Within r2SCAN+rVV10, the lithium manganese iodide LiMnI$_4$ (P2$_1$/c) is found to have an atomic volume of 32.3 A^3/atom. A Sn-on-Mg substitution (SnMg) in magnesium nickel nitride MgNiN (P4$_2$/mmc) (1 out of 8) was studied in PET-OMat-S (machine-learned potential), where its ΔE$_{sub}$ equals 2.57 eV. Within DFT (LDA), a (100)-oriented surface of calcium hafnium oxide Ca$_2$HfO$_4$ (Pbam) (film 8.5 angstroms in thickness) is found to have a CBM depth below vacuum of 3.64 eV. Within HSE06+D3, ordered WS$_{0.5}$SeTe$_{0.5}$ (P3m1) is found to have a calculated energy band gap of 1.12 eV. Within DFT (r2SCAN), the titanium palladium silicide Ti$_4$PdSi (P4/mcc) is found to have a Ti 3d PDOS at E$_F$ (states/eV/Ti atom) of 0.78, a Pd 4d PDOS at E$_F$ (states/eV/Pd atom) of 0.13 and a Si 3p PDOS at E$_F$ (states/eV/Si atom) of 0.085. the aluminum titanium oxide Al$_4$TiO$_8$ (C2/m) was studied in DFT (r2SCAN), where its single-crystal elastic constant C11 equals 241 GPa, its single-crystal elastic constant C12 equals 135 GPa, its single-crystal elastic constant C13 equals 120 GPa, its single-crystal elastic constant C22 equals 436 GPa, its single-crystal elastic constant C23 equals 91.5 GPa and its single-crystal elastic constant C33 equals 372 GPa. the potassium rhodium oxide KRh$_2$O$_4$ (Pm) was studied in DFT (r2SCAN), where its main component V$_{zz}$ of the EFG tensor at K equals -3.96 ×10²¹ V/m², its EFG asymmetry parameter η at the K site equals 0.67, its magnitude of C$_Q$(K) equals 5.77 MHz and its highest zero-field quadrupole resonance frequency of the K nuclei equals 3.09 MHz. the calcium gallium nitride Ca$_3$Ga$_2$N$_4$ (C2/m) was studied in r2SCAN shifted to the HSE06 gap, where its calculated excess of the optical onset over the energy gap equals 0.23 eV, its direct absorption onset at α = 10 μm⁻¹ equals 3.54 eV, its direct absorption coefficient at 589 nm equals 0.00 per μm and its ideal solar cell efficiency for a 0.5 μm thick absorber with direct absorption only equals 14.9 %. Within DFT (r2SCAN), the (01-11) surface of wurtsalt ZnZrN2 (P3m1) (remark: may be polar) is found to have a specific surface energy of 1.62 J/m^2. Within r2SCAN+rVV10, the magnesium aluminum telluride MgAl$_2$Te$_4$ (I$\bar{4}$) (evaluated at temperature T = 600 K) is found to have a median mean free path Λ of thermal energy carriers of 35 nm, a median v$_g$ of heat-carrying phonons of 1.8 km s⁻¹ and a median phonon lifetime (heat-carrying modes) of 17 ps. Within HSE06+SOC, holes in Sr3Al2As4 (C2/c) is found to have a thermoelectric power at 300 K and a carrier density of 1e+18 cm⁻³ of 385 μV K⁻¹, a thermoelectric power at 300 K and a carrier density of 1e+19 cm⁻³ of 198 μV K⁻¹, a thermoelectric power at 300 K and a carrier density of 1e+20 cm⁻³ of 67 μV K⁻¹ and a thermoelectric power at 300 K and a carrier density of 1e+21 cm⁻³ of 15 μV K⁻¹. Ca$_2$Pt$_3$GeSi$_4$ (P$\bar{4}$m2) was studied in DFT (r2SCAN), where its interband contribution to ε$_2$ at 3 eV equals 9.0 and its interband contribution to ε$_2$ at 5 eV equals 7.6. Within hybrid DFT (HSE06), Ru on Ti's site in amorphous TiO2 (remark: this method missed its lab check; a learned potential made the glass) is found to have a standard deviation of the site distribution of vertical levels for the -1 to -2 transition, referenced to the valence band top of 0.14 eV and a standard deviation of the site distribution of vertical levels for the -2 to -1 transition, referenced to the valence band top of 0.29 eV. Within DFT (r2SCAN), Sc$_3$ZnGa$_3$ intermetallic (C2/m) is found to have a main component V$_{zz}$ of the EFG tensor at Zn of 3.75 ×10²¹ V/m², an EFG asymmetry parameter η at the Zn site of 0.40, a magnitude of C$_Q$(Zn) of 11.1 MHz and a highest zero-field quadrupole resonance frequency of the Zn nuclei of 3.22 MHz. Within DFT (PBEsol), defect chalcopyrite mercury gallium selenide is found to have a calculated direct band gap of 0.941 eV. In the lab, HgGa2Se4 (I-4) shows a smallest direct gap of 1.95 eV (thiogallate, 300 K, optical). Within DFT (r2SCAN), HfAg intermetallic (P4/nmm) is found to have a plasma frequency ω$_p$ of 4.4 eV, a v$_F$,rms of 0.52 ×10⁶ m/s, an ω$_{log}$ of 11 meV, an Allen–Dynes root-mean-square phonon frequency ω$_2$ of 14 meV, a λ⟨(ħω)²⟩ of 49 meV² and a phonon energy at which the cumulative electron-phonon coupling λ(ω) reaches half its total of 12 meV. Within DFT (r2SCAN), SrNi$_2$RhGa$_4$ intermetallic (R$\bar{3}$m) is found to have an unscreened Drude ħω_p of 4.34 eV, a smallest principal value of unscreened ħω_p of 2.10 eV, a first (lowest) plasmon energy of 13.67 eV, a −Re(ε)/Im(ε) at a wavelength of 633 nm of 0.35, a solar absorptance of an opaque sample of 44 % and a daylight transmittance of a 10 nm film of 37 %. Ni in place of Ti at the interface of C49-TiSi2(021) on Si(110) (1.19×10¹⁴ per cm²) was studied in DFT (r2SCAN) (remark: another sort of site lies lower; a nearly equal site gives another shift; the contact is strongly strained; an idealized interface; this method failed its lab check), where its interstitial energy in the silicon interior with respect to the main interface site equals 0.95 eV, its energy of an interstitial at the interface relative to the main interface site equals -0.54 eV, its ΔE of the impurity on an Ti site, atomic layer 3 of C49-TiSi$_2$ (main interface site = 0) equals 0.00 eV, its energy cost of moving the impurity from the main interface site to a substitutional Ti site in the bulk of C49-TiSi$_2$ equals 1.23 eV and its energy cost of moving the impurity from the main interface site to an interstitial site in bulk C49-TiSi$_2$ equals -0.34 eV. BeZn3Te4 (P-43m) (+3% biaxial strain in the (001) plane) was studied in TM, where its calculated energy band gap equals 1.72 eV. InSb (indium antimonide) (P4$_2$/mnm) was studied in r2SCAN+rVV10, where its electron effective mass m$_n$* (density of states) equals 0.018 m_0, its conduction-band effective DOS at 300 K equals 6.2e+16 cm⁻³, its spacing of the two lowest CBs equals 0.74 eV, its hole effective mass m$_p$* equals 0.47 m_0, its hole density-of-states effective mass equals 1.0 m_0 and its N$_v$ at 300 K equals 2.5e+19 cm⁻³. In experiments on InSb (F-43m), the hole mass is 0.4 m_e (density-of-states). CrMnFe$_6$ intermetallic (R$\bar{3}$m) was studied in DFT (r2SCAN), where its volumetric mass density equals 7.58 g/cm³. Within r2SCAN with HSE06 band edges, TiCr2 on AlN(000-1) (remark: this method failed its lab check) is found to have an n-type barrier height of 1.64 eV and a p-type barrier height of 3.96 eV. K3RbS2 (P-4m2) (at 0.5 GPa) was studied in DFT (PBEsol), where its minimum optical phonon frequency ω$_{min}$ at the Γ point (imaginary modes negative) equals 69.10 cm⁻¹. the vanadium molybdenum sulfide VMo$_2$S$_4$ (C2/m) (ε_[001] = +1.2%, uniaxial) was studied in SevenNet-l3i5 (machine-learned potential), where its strain energy equals 0.931 meV per atom and its stress along the uniaxial loading direction (positive for tension) equals 1.544 GPa.